Simulation summary

- Sr3Zn2Ga4 [P-6m2]: r2SCAN meta-GGA electrons per atom (filled shells, Zn 3d) 10, band centre from the Fermi level (filled shells, Zn 3d) -7.30 eV, electrons per atom (filled shells, Ga 4s) 1.3, band centre from the Fermi level (filled shells, Ga 4s) -6.27 eV, electrons per atom (filled shells, Ga 4p) 2.8, band centre from the Fermi level (filled shells, Ga 4p) -1.90 eV
- iridium (111)/niobium pentoxide (110) (B-type pentoxide structure) stack: r²SCAN+rVV10 with HSE06 band edges electron barrier 1.50 eV
- C21H13BF2N2S [P-1]: r²SCAN+rVV10 electron density of states mass 3.6 m_e, effective density of conduction states at 300 K 1.7e+20 per cm³, distance to the next conduction band 0.03 eV, hole mass 11 m_e, hole density of states mass 12 m_e, effective density of valence states at 300 K 1e+21 per cm³
- ordered Mg0.5Cd0.25Hg0.25Te [I-4], +1.5% (001) biaxial strain: r2SCAN meta-GGA mean electron mass 0.15 electron masses